Mg14GaSi in Amm2 / r2SCAN meta-GGA / theoretical energy gap 0.00 eV
Ca2AlVO5 in Cm / r2SCAN+U / me* at 3° from c 2.3 mₑ / electron effective mass m* along a direction tilted 3° from the reciprocal axis a* 2.7 mₑ
platinum(II) sulfate in C2/c / r2SCAN meta-GGA / rigidity modulus 13 GPa / Young modulus 32 GPa
CsYTl2I6 in R3 / PET-OMat-S (machine-learned potential) / volume per atom 52.2 Å3/atom
Mn4CrTe8 in C2/m / HSE06 hybrid DFT / theoretical energy gap 0.00 eV
Tl2CeCl6 in P2_1/c / r2SCAN + SOC / valence-band spin splitting Δv 0.00 meV / valence-band spin-splitting constant 0.00 eV Å / conduction-band spin splitting 0.00 meV / conduction-band spin-splitting constant α 0.00 eV Å
Ba2SrCd2 in P-3m1, in the Ba2SrIn2 lattice / GGA-PBEsol / DOS within ~0.2 eV of EF 1.209 states/eV per atom / isotropically averaged Drude plasma energy 2.849 eV / Drude plasma frequency for light polarized in the basal plane 2.679 eV / ωp ∥ c 3.163 eV / bulk resistivity × MFP, directional mean 20.55 10⁻¹⁶ Ω m² / product of resistivity and electron mean free path in the ab plane 22.80 10⁻¹⁶ Ω m²
La2Pt4AgGa3 in P-4m2 / r2SCAN meta-GGA / total DOS at the Fermi energy calculated with SOC 0.39 per eV per atom